Calculations on ZrTiAg4 (space group P4/mmm) with r2SCAN yield a d(log moment)/d(log volume) of 1.43 and a bulk modulus of elasticity of 117 GPa. Calculations on rhombohedral Ba<sub>6</sub>Co<sub>2</sub>ON<sub>6</sub> (space group R-3, rhombohedral) with r2SCAN yield a d(log moment)/d(log volume) of 0.08 and a bulk modulus of elasticity of 54.0 GPa. With r2SCAN, we obtain for YCr2Si2C (space group P4/mmm) a d(log moment)/d(log volume) of 2.02 and a bulk modulus of elasticity of 152 GPa. With r2SCAN, we obtain for hexagonal Sc<sub>2</sub>Fe<sub>6</sub>Ge<sub>3</sub> (space group P-62m, hexagonal) a d(log moment)/d(log volume) of 0.94 and a bulk modulus of elasticity of 108 GPa. With r2SCAN, we obtain for tetragonal V<sub>4</sub>CrFe (space group P4/mmm, tetragonal) a d(log moment)/d(log volume) of 8.16 and a bulk modulus of elasticity of 138 GPa. Calculations on tetragonal Nb<sub>8</sub>V (space group I4/mmm, tetragonal) with r2SCAN yield a d(log moment)/d(log volume) of 3.51. Calculations on orthorhombic HfFeSi<sub>2</sub> (space group Immm, orthorhombic) with r2SCAN yield a d(log moment)/d(log volume) of 4.81 and a bulk modulus of elasticity of 145 GPa. Calculations on cubic Hf<sub>6</sub>Fe<sub>16</sub>Si<sub>7</sub> (space group Fm-3m, cubic) with r2SCAN yield a d(log moment)/d(log volume) of 1.39 and a bulk modulus of elasticity of 157 GPa. With r2SCAN, we obtain for cubic InCr<sub>4</sub>S<sub>8</sub> (space group F-43m, cubic) a d(log moment)/d(log volume) of 0.52 and a bulk modulus of elasticity of 66.2 GPa. With r2SCAN, we obtain for Heusler Co<sub>2</sub>TiSi a d(log moment)/d(log volume) of 1.29 and a bulk modulus of elasticity of 217 GPa. With r2SCAN, we obtain for Mn3Pt5 (space group Cmmm) a d(log moment)/d(log volume) of 0.40 and a bulk modulus of elasticity of 199 GPa. With r2SCAN, we obtain for cubic Ni<sub>7</sub>Rh (space group Fm-3m, cubic) a d(log moment)/d(log volume) of 0.86 and a bulk modulus of elasticity of 219 GPa.